DFT results

We ran r²SCAN on SrYSi2 (space group Amm2) and found that its Y 4d electron count per atom (filled states) is 2.2, its mean energy of the filled yttrium 4d states measured from the Fermi level is -1.82 eV, its Si 3p electron count per atom (filled states) is 3.2 and its mean energy of the filled silicon 3p states measured from the Fermi level is -2.74 eV.

We ran r²SCAN on Y4N2Te2Se (space group C2/m, monoclinic) and found that its Te 5p electron count per atom (filled states) is 4.7, its mean energy of the filled tellurium 5p states measured from the valence band edge is -2.01 eV, its Se 4p electron count per atom (filled states) is 4.7 and its mean energy of the filled selenium 4p states measured from the valence band edge is -3.28 eV.